A N dopant on an O site (N_O) in monoclinic LaVO4 (4e (0.34, 0.61, 0.02)) was studied in r2SCAN with HSE06 band edges (remark: further charges may be stable), where its no-phonon line energy for electron trapping by the defect in charge state 0 equals 3.16 eV, its Franck-Condon shift d_FC for capture of an electron by a center of charge 0 equals 1.13 eV, its mean phonon energy ħω for electron capture at q = 0 equals 66 meV, its lower bound on the Huang–Rhys factor S for electron capture in charge state 0 equals 17.1, its classical barrier height E_b for radiationless electron capture at defect charge 0 equals 0.91 eV and its PL band maximum ħω_max for radiative capture of a CBM electron in charge state 0 equals 2.03 eV.
Within r2SCAN with HSE06 band edges, Ni on Ti's site in PbTiO3 (C2/c) (site 4e at 0 0.7 0.25) (remark: further charges may be stable) is found to have a no-phonon line energy for electron trapping by the defect in charge state -1 of 2.12 eV, a Franck-Condon shift d_FC for capture of an electron by a center of charge -1 of 1.08 eV, a mean phonon energy ħω for electron capture at q = -1 of 58 meV, a lower bound on the Huang–Rhys factor S for electron capture in charge state -1 of 18.6 and a PL band maximum ħω_max for radiative capture of a CBM electron in charge state -1 of 1.04 eV.
Within r2SCAN with HSE06 band edges, a Mn dopant on a Dy site (Mn_Dy) in RbDyO2 (R-3m) is found to have a no-phonon line energy for electron trapping by the defect in charge state +1 of 2.77 eV, a Franck-Condon shift d_FC for capture of an electron by a center of charge +1 of 1.65 eV, a mean phonon energy ħω for electron capture at q = +1 of 51 meV, a lower bound on the Huang–Rhys factor S for electron capture in charge state +1 of 32.3, a classical barrier height E_b for radiationless electron capture at defect charge +1 of 0.19 eV and a PL band maximum ħω_max for radiative capture of a CBM electron in charge state +1 of 1.12 eV.
Within r2SCAN+rVV10 with HSE06 band edges, a Li dopant on a Zn site (Li_Zn) in K4ZnAs2 (R-3m) (remark: further charges may be stable) is found to have a no-phonon line energy for electron trapping by the defect in charge state 0 of 0.42 eV, a Franck-Condon shift d_FC for capture of an electron by a center of charge 0 of 0.24 eV, a mean phonon energy ħω for electron capture at q = 0 of 21 meV, a lower bound on the Huang–Rhys factor S for electron capture in charge state 0 of 11.3 and a classical barrier height E_b for radiationless electron capture at defect charge 0 of 0.04 eV.
Na on Hf's site in HfO2 (Pca21) was studied in r2SCAN with HSE06 band edges (remark: further charges may be stable), where its no-phonon line energy for electron trapping by the defect in charge state -2 equals 4.60 eV, its Franck-Condon shift d_FC for capture of an electron by a center of charge -2 equals 1.33 eV, its mean phonon energy ħω for electron capture at q = -2 equals 53 meV, its lower bound on the Huang–Rhys factor S for electron capture in charge state -2 equals 25.0, its classical barrier height E_b for radiationless electron capture at defect charge -2 equals 2.02 eV and its PL band maximum ħω_max for radiative capture of a CBM electron in charge state -2 equals 3.28 eV.
N on O's site in C12H16CaK2N12O16 (C2/m) (site 8j at 0.2 0.15 0.68) was studied in r2SCAN+rVV10 with HSE06 band edges, where its no-phonon line energy for electron trapping by the defect in charge state 0 equals 3.90 eV, its Franck-Condon shift d_FC for capture of an electron by a center of charge 0 equals 1.94 eV, its mean phonon energy ħω for electron capture at q = 0 equals 127 meV, its lower bound on the Huang–Rhys factor S for electron capture in charge state 0 equals 15.4, its classical barrier height E_b for radiationless electron capture at defect charge 0 equals 0.49 eV and its PL band maximum ħω_max for radiative capture of a CBM electron in charge state 0 equals 1.95 eV.
Within r2SCAN with HSE06 band edges, a Li dopant on a Mg site (Li_Mg) in Mg2CdO3 (P-3m1) (remark: further charges may be stable) is found to have a no-phonon line energy for electron trapping by the defect in charge state 0 of 2.63 eV, a Franck-Condon shift d_FC for capture of an electron by a center of charge 0 of 1.01 eV, a mean phonon energy ħω for electron capture at q = 0 of 61 meV, a lower bound on the Huang–Rhys factor S for electron capture in charge state 0 of 16.6, a classical barrier height E_b for radiationless electron capture at defect charge 0 of 0.65 eV and a PL band maximum ħω_max for radiative capture of a CBM electron in charge state 0 of 1.62 eV.
Within r2SCAN+rVV10 with HSE06 band edges, O vacancy in Li2HPO3·H2O (P21/c) (site 4e at 0.11 0.51 0.9) (remark: further charges may be stable) is found to have a no-phonon line energy for electron trapping by the defect in charge state +2 of 5.18 eV, a Franck-Condon shift d_FC for capture of an electron by a center of charge +2 of 3.70 eV, a PL band maximum ħω_max for radiative capture of a CBM electron in charge state +2 of 1.48 eV and an emission FWHM at room temperature for electron capture in charge state +2 of 1.09 eV.
A Fe dopant on a Sb site (Fe_Sb) in Ba2GeSb4S10 (P42/mbc) (8h site at (0.04, 0.84, 0)) was studied in r2SCAN+rVV10 with HSE06 band edges, where its E_ZPL (hole capture, initial charge -1) equals 1.03 eV, its relaxation energy E_rel (hole capture, initial charge -1) equals 0.39 eV, its average phonon energy for hole capture in charge state -1 equals 29 meV, its lower bound on the HR factor for hole capture at charge -1 equals 13.5, its classical hole capture barrier (q = -1) equals 0.27 eV and its peak photon energy emitted if hole capture by the -1 charge state is radiative equals 0.64 eV.
Sb on Ge's site in Mg2GeS4 (Pnma) was studied in r2SCAN with HSE06 band edges, where its E_ZPL (hole capture, initial charge 0) equals 2.05 eV, its relaxation energy E_rel (hole capture, initial charge 0) equals 0.70 eV, its average phonon energy for hole capture in charge state 0 equals 32 meV, its lower bound on the HR factor for hole capture at charge 0 equals 21.8, its classical hole capture barrier (q = 0) equals 0.65 eV and its peak photon energy emitted if hole capture by the 0 charge state is radiative equals 1.35 eV.
Zr on Sc's site in ScNbO4 (Pnc2) was studied in r2SCAN with HSE06 band edges (remark: further charges may be stable), where its E_ZPL (hole capture, initial charge 0) equals 4.17 eV, its relaxation energy E_rel (hole capture, initial charge 0) equals 0.79 eV, its average phonon energy for hole capture in charge state 0 equals 82 meV, its lower bound on the HR factor for hole capture at charge 0 equals 9.7, its classical hole capture barrier (q = 0) equals 3.59 eV and its peak photon energy emitted if hole capture by the 0 charge state is radiative equals 3.37 eV.
In vacancy in luzonite-type In3GaAs4 (P-43m) was studied in r2SCAN+rVV10 with HSE06 band edges (remark: further charges may be stable), where its E_ZPL (hole capture, initial charge -3) equals 0.40 eV, its relaxation energy E_rel (hole capture, initial charge -3) equals 0.07 eV, its peak photon energy emitted if hole capture by the -3 charge state is radiative equals 0.33 eV and its spectral width of the emission at room temperature (h⁺ capture, initial q = -3) equals 0.14 eV.
Within r2SCAN with HSE06 band edges, antisite Be on the Mg sublattice (Be_Mg) in MgBeO2 (Pna21) is found to have a no-phonon line energy for electron trapping by the defect in charge state +1 of 5.47 eV, a Franck-Condon shift d_FC for capture of an electron by a center of charge +1 of 2.04 eV, a mean phonon energy ħω for electron capture at q = +1 of 72 meV, a lower bound on the Huang–Rhys factor S for electron capture in charge state +1 of 28.3, a classical barrier height E_b for radiationless electron capture at defect charge +1 of 1.44 eV and a PL band maximum ħω_max for radiative capture of a CBM electron in charge state +1 of 3.43 eV.
Se vacancy in CaGa2Se4 (Fddd) (site 32h at 0.0 0.25 0.66) was studied in r2SCAN with HSE06 band edges (remark: further charges may be stable), where its E_ZPL (hole capture, initial charge -1) equals 2.28 eV, its relaxation energy E_rel (hole capture, initial charge -1) equals 0.51 eV, its average phonon energy for hole capture in charge state -1 equals 19 meV, its lower bound on the HR factor for hole capture at charge -1 equals 27.0, its classical hole capture barrier (q = -1) equals 1.55 eV and its peak photon energy emitted if hole capture by the -1 charge state is radiative equals 1.78 eV.
Antisite In on the Ca sublattice (In_Ca) in CaIn2S4 (Cccm) was studied in r2SCAN with HSE06 band edges, where its no-phonon line energy for electron trapping by the defect in charge state +1 equals 1.61 eV, its Franck-Condon shift d_FC for capture of an electron by a center of charge +1 equals 0.89 eV, its mean phonon energy ħω for electron capture at q = +1 equals 25 meV, its classical barrier height E_b for radiationless electron capture at defect charge +1 equals 0.15 eV, its PL band maximum ħω_max for radiative capture of a CBM electron in charge state +1 equals 0.72 eV and its emission FWHM at room temperature for electron capture in charge state +1 equals 0.53 eV.
Interstitial H (H_i) in InPS4 (I-4) was studied in r2SCAN with HSE06 band edges, where its E_ZPL (hole capture, initial charge -1) equals 1.82 eV, its relaxation energy E_rel (hole capture, initial charge -1) equals 0.77 eV, its average phonon energy for hole capture in charge state -1 equals 31 meV, its lower bound on the HR factor for hole capture at charge -1 equals 24.9, its classical hole capture barrier (q = -1) equals 0.36 eV and its peak photon energy emitted if hole capture by the -1 charge state is radiative equals 1.05 eV.
Se vacancy in Ag2HgGeSe3S (Cm) (site 2a at 0.68 0 0.22) was studied in r2SCAN+rVV10 with HSE06 band edges (remark: further charges may be stable), where its E_ZPL (hole capture, initial charge +1) equals 0.57 eV, its relaxation energy E_rel (hole capture, initial charge +1) equals 0.40 eV, its average phonon energy for hole capture in charge state +1 equals 13 meV, its lower bound on the HR factor for hole capture at charge +1 equals 30.4 and its classical hole capture barrier (q = +1) equals 0.02 eV.
Within HSE06, an O monovacancy (V_O) in N-Nb2O5 (crystallographic site 4i, (x, y, z) = (0.3, 0, 0.78)) (remark: further charges may be stable; By its imaginary polar vibration the perfect crystal would distort at 0 K, and these numbers are for the undistorted form) is found to have an E_ZPL (hole capture, initial charge +1) of 2.63 eV, a relaxation energy E_rel (hole capture, initial charge +1) of 1.13 eV, an average phonon energy for hole capture in charge state +1 of 83 meV, a lower bound on the HR factor for hole capture at charge +1 of 13.6, a classical hole capture barrier (q = +1) of 0.50 eV and a peak photon energy emitted if hole capture by the +1 charge state is radiative of 1.50 eV.
Li on Sr's site in Sr2SmSbO6 (P21/c) was studied in r2SCAN with HSE06 band edges, where its no-phonon line energy for electron trapping by the defect in charge state 0 equals 4.54 eV, its Franck-Condon shift d_FC for capture of an electron by a center of charge 0 equals 1.27 eV, its mean phonon energy ħω for electron capture at q = 0 equals 54 meV, its lower bound on the Huang–Rhys factor S for electron capture in charge state 0 equals 23.6, its classical barrier height E_b for radiationless electron capture at defect charge 0 equals 2.11 eV and its PL band maximum ħω_max for radiative capture of a CBM electron in charge state 0 equals 3.27 eV.
Antisite Cd on the Te sublattice (Cd_Te) in MgCdTe2 (R3m) (at (0, 0, 0.88), Wyckoff 3a) was studied in r2SCAN+rVV10 with HSE06 band edges, where its no-phonon line energy for electron trapping by the defect in charge state +1 equals 1.19 eV, its Franck-Condon shift d_FC for capture of an electron by a center of charge +1 equals 0.78 eV, its mean phonon energy ħω for electron capture at q = +1 equals 9 meV, its lower bound on the Huang–Rhys factor S for electron capture in charge state +1 equals 89.0 and its classical barrier height E_b for radiationless electron capture at defect charge +1 equals 0.05 eV.
Within r2SCAN with HSE06 band edges, interstitial Ag (Ag_i) in quartz (SiO2) (P3221) (remark: further charges may be stable) is found to have an E_ZPL (hole capture, initial charge -1) of 5.95 eV and an average phonon energy for hole capture in charge state -1 of 74 meV.
Within r2SCAN with HSE06 band edges, N on O's site in La2MgNiO6 (R-3) is found to have an E_ZPL (hole capture, initial charge -1) of 1.93 eV, a relaxation energy E_rel (hole capture, initial charge -1) of 0.55 eV, an average phonon energy for hole capture in charge state -1 of 49 meV, a lower bound on the HR factor for hole capture at charge -1 of 11.4 and a peak photon energy emitted if hole capture by the -1 charge state is radiative of 1.38 eV.
Within r2SCAN+rVV10 with HSE06 band edges, antisite Sb on the Si sublattice (Sb_Si) in CdSiSb2 (I-42d) (remark: further charges may be stable) is found to have an E_ZPL (hole capture, initial charge -1) of 0.72 eV and a relaxation energy E_rel (hole capture, initial charge -1) of 0.69 eV.
A N dopant on a Ge site (N_Ge) in orthorhombic Ca2Ge was studied in r2SCAN with HSE06 band edges, where its E_ZPL (hole capture, initial charge 0) equals 0.44 eV, its relaxation energy E_rel (hole capture, initial charge 0) equals 0.27 eV, its average phonon energy for hole capture in charge state 0 equals 30 meV, its lower bound on the HR factor for hole capture at charge 0 equals 9.2 and its classical hole capture barrier (q = 0) equals 0.03 eV.